Simulation summary

compound, symmetry, functional, remark, result
Lu3MgAs3Te, P4/nmm, r²SCAN+rVV10, -, cell volume 376.8 Å³; number of formula units Z 2
PoHgSe₂, C2/m, HSE06+D3, -, volume of the unit cell (Z = 2) 232.6 Å³
ScBaAs, P4/nmm, MACE-MPA-0 (machine-learned potential), -, unit cell volume 204.9 Å³; number of formula units Z 2
Ti₂CO, P4/mmm, MS0, -, unit cell volume 39.68 Å³; number of atoms in the cell 4
Sr2Ca3Ge3, I4cm, r2SCAN meta-GGA, -, volume of the unit cell (Z = 4) 947.2 Å³
YMgNO, P4/mmm, HSE06 hybrid DFT, -, volume of the unit cell (Z = 1) 50.25 Å³
FeC₆Ge₂N₆, P3̄, rev-vdW-DF2, doubtful: the cell's symmetry or starting geometry may have kept it from a lower structure, unit cell volume 240.0 Å³; number of formula units Z 1
Mg₂NCl, R3̄m, GGA-PBE, -, unit cell volume (hexagonal axes) 172.0 Å³; number of atoms in the cell 12
Zr₆CN₅, C2/m, PET-MAD-S 1.6 (machine-learned potential), -, conventional cell volume 295.6 Å³; number of formula units Z 2; volume per atom 12.32 Å³
Hg5Tl2Te, Cm, r2SCAN meta-GGA, -, volume of the conventional unit cell 490.1 Å³; number of formula units Z 2
TiVMo2, Fm-3m, r2SCAN meta-GGA, -, cell volume 239.0 Å³; number of formula units Z 4
Co2Ni2GeSi, P4mm, SOGGA, -, unit-cell volume 67.35 Å³; number of atoms in the cell 6